DFT results

formula	symmetry	method	remark	result
ordered Ta1.5Nb0.5Mo	P4/mmm	HSE06 hybrid DFT	-	conventional cell volume (6 atoms) 102.1 Å³
Cs2BrCl	Cmmm	DFT (PBE)	-	conventional cell volume 3352 Å³; number of formula units Z 10
C6NbSi5	P3m1	DFT-LDA	-	conventional cell volume 130.0 Å³; number of formula units Z 1
Al4Cu3	C2/m	EAM (force field)	doubtful: it relaxed to a cell whose proportions differ from the given one's by over 8%	conventional cell volume (Z = 2) 186.6 Å³; volume per atom 13.33 Å³